DFT results

According to r²SCAN, monoclinic O5SbTa in Cc, no. 9 has an ε∞ (r2SCAN) of 4.65. At the r²SCAN level, anhydrite (calcium sulphate) in Cmcm, no. 63 shows an ε∞ (r2SCAN) of 2.59. Measurements on it find an electronic permittivity of 2.5 (anhydrite, polycrystal, at optical frequencies). At the r²SCAN level, monoclinic O6Te2Zr in P21/c, no. 14 shows an ε∞ (r2SCAN) of 3.82.